Compound & Symmetry & Functional & Result \\
\hline
columbite cobalt niobate & - & r2SCAN+U & cell volume (36 atoms) 410.4 Å³; volume per atom 11.40 Å³ \\
Fe$_{5}$Co$_{4}$Al & P4/mmm & r2SCAN meta-GGA & volume of the conventional unit cell 465.2 Å³; number of formula units Z 4 \\
CeCoSiH & P4/nmm & DFT (PBEsol) & volume of the conventional unit cell 110.2 Å³; number of atoms in the cell 8; volume per atom 13.78 Å³ \\
orthorhombic strontium cerate & - & HSE06 hybrid DFT & conventional cell volume 315.0 Å³; number of atoms in the cell 20 \\
L12 Ni$_{3}$Fe & Pm$\bar{3}$m & HSE06 hybrid DFT & unit cell volume (Z = 1) 45.09 Å³ \\
Pb$_{2}$ZnF$_{6}$ & I4/mmm & SevenNet-0 (machine-learned potential) & cell volume V (Z = 2) 262.4 Å³ \\
LiGeF3 & R3m & DFT-LDA & volume of the unit cell (hexagonal axes, Z = 3) 182.8 Å³ \\
CsNbN$_{2}$ & Fd$\bar{3}$m & r2SCAN meta-GGA & volume of the conventional unit cell 704.3 Å³; number of atoms in the cell 32; volume per atom 22.01 Å³ \\
Sc$_{5}$As$_{2}$Se & Pnma & r2SCAN meta-GGA & unit cell volume (32 atoms) 627.8 Å³ \\
BaCa$_{2}$Zn$_{2}$MgCd & R3m & r2SCAN meta-GGA & unit-cell volume (hexagonal axes) 647.0 Å³; number of formula units Z 3 \\
Fe$_{4}$Pt$_{5}$ & I4/mmm & r2SCAN meta-GGA & cell volume V (Z = 2) 255.7 Å³; volume per atom 14.20 Å³ \\
WTi$_{2}$ & I4/mmm & PET-OMat-S (machine-learned potential) & unit cell volume (Z = 2) 100.6 Å³ \\